Calculated properties

compound, space group, system, functional, remark, result
orthorhombic Sr2Au3Ga intermetallic, Pmm2, -, DFT-PBEsol, -, K_0 57 GPa
Sc4Mg, I4/mmm, -, DFT-r2SCAN, -, "visible transmittance T_vis at a film thickness of 10 nm 32 %; width of the hyperbolic region 0.00 eV; mean ε2 over 800–2500 nm (interband only, no Drude term) 33"
In in place of Si at the interface of MoSi2(110) on Si(001), -, 1.12×10¹⁴ per cm², DFT-HSE06, an idealized interface; the same calculation in r2SCAN failed its lab check, "ΔE vs. main interface site (Si site, Si interior) 1.32 eV; site energy when replacing a host atom in the third silicon atomic layer, with the main interface site taken as zero 0.20 eV; relative energy E_rel on a lattice site in the 1st atomic plane of Si (main interface site taken as zero) 0.00 eV; ΔE (substituting for Si in bulk MoSi2, relative to the main interface site) 1.96 eV"
alpha-Bi2SeO5, -, +1.6% equibiaxial strain in (100), RS-DDH, -, computed E_gap 4.4 eV
rhombohedral ordered SrSe0.5Te0.5, R-3m, -, DFT-PBEsol, -, static relative permittivity 12
PtIn5, P21/m, -, DFT-r2SCAN, -, "width of the hyperbolic region 0.00 eV; mean ε2 over 800–2500 nm (interband only, no Drude term) 76"
orthorhombic CaCoNi intermetallic, Imma, -, DFT-r2SCAN, -, "ε″ (interband, 0.5 eV) 29; ε″ (interband, 0.75 eV) 39; ε″ (interband, 1 eV) 43; ε″ (interband, 1.25 eV) 33; ε″ (interband, 1.5 eV) 28; ε″ (interband, 2 eV) 19"
monoclinic Mn2RhAu6 intermetallic, C2/m, -, DFT-r2SCAN, -, largest on-site spin moment (sphere-integrated) 4.21 μB